* monoclinic Ti2GeSi3 (space group C2): PBE unit-cell volume 176.3 Å³, number of formula units Z 2, volume per atom 14.69 Å³